Computed values

AgIrY4 (space group F-43m) was studied in DFT (r2SCAN), where its bulk modulus equals 64 GPa.

The (110) surface of Lu2Ge2O7 (space group C2/m) (10.7 Å film) was studied in HLE16, where its E_vac − E_VBM equals 8.3 eV.

Mg2SrH6 (space group P4/mmm) was studied in DFT (r2SCAN), where its lowest q = 0 optical phonon frequency ν_opt (minus sign if imaginary) equals 165.7 cm-1, its average electronic part of the relative permittivity equals 3.409 and its long-wavelength refractive index n_∞ averaged over polarisation directions equals 1.846.

Mn2LiRb3Cl8 (space group P-3m1) was studied in r2SCAN+U+rVV10, where its m_h (∥ ab) equals 2.0 mₑ and its effective hole mass along the crystallographic c axis equals 20 mₑ.

delafossite CuYO2 (space group R-3m) (300 K) was studied in DFT (r2SCAN), where its median mean free path of heat-carrying phonons equals 140 nm, its median group speed of heat-conducting phonon modes equals 3.3 km/s and its median τ_ph (heat carriers) equals 39 ps.

Zn4Cd2S3Se3 (space group P3m1) (+1% (10-10) biaxial strain) was studied in Stillinger-Weber (force field) (remark: without LO-TO splitting), where its highest Γ-point phonon frequency equals 429 cm-1.

PtNi4Se8 (space group C2/m) was studied in hybrid DFT (HSE06), where its highest Ni on-site moment magnitude within atom-centered spheres equals 1.05 Bohr magnetons and its highest Se on-site moment magnitude within atom-centered spheres equals 0.12 Bohr magnetons.

Within optB88-vdW, CdI2-type SiS2 is found to have a lowest q = 0 optical phonon frequency ν_opt (minus sign if imaginary) of 229.3 cm-1.

Within DFT (r2SCAN), BiAl(BO3)2 (space group C2) (at 300 K) is found to have a frequency at which the normalised accumulated lattice thermal conductivity reaches 50% of 41 cm-1.

Within r2SCAN with HSE06 band edges, a hydrogen interstitial defect in fergusonite NbLuO4 is found to have a zero-phonon line (ZPL) for hole capture at q = -1 of 3.77 eV, a reorganisation energy λ for hole capture by a centre of charge -1 of 2.38 eV, a PL peak position for radiative hole capture by the -1 charge state of 1.39 eV and a photoluminescence linewidth at 300 K for recombination of a valence-band hole with the defect in charge state -1 of 0.93 eV.

A neutral chlorine-on-selenium antisite defect in C3Se2Cl4 (space group P21/m) (supercell size: 36 atoms) was studied in r2SCAN+D3(BJ), where its greatest distance moved by any host atom equals 0.654 angstrom.

SnNiSe (space group Pca21) was studied in DFT (r2SCAN), where its reflectivity at 450 nm equals 53 %, its reflectivity at 550 nm equals 56 %, its reflectivity at 633 nm equals 57 % and its reflectivity at 650 nm equals 57 %.